the silver zinc gallium selenide AgZn2GaSe4 (space group No. 8) was studied in hybrid DFT (HSE06), where its HSE06 Fermi surface complexity factor for electrons equals 0.9, its smallest principal electron effective mass (HSE06) equals 0.13 m0, its HSE06 conduction-band effective mass in the heavy-mass direction equals 0.16 m0, its minimum vertical separation between the two lowest conduction bands near the CBM (HSE06) equals 1.08 eV, its assured HSE06 conduction-band complexity factor equals 0.9 and its assured HSE06 electron DOS effective mass equals 0.14 m0.